Simulation summary

| formula | symmetry | theory | result |
|---|---|---|---|
| ZrAgPdSn | F-43m, No. 216 | mBEEF | cell volume V (16 atoms) 294.0 Å³ |
| Pt2CuAl | Pmmm, No. 47 | r2SCAN+D3(BJ)-ATM | cell volume (4 atoms) 54.61 Å³; volume per atom 13.65 Å³ |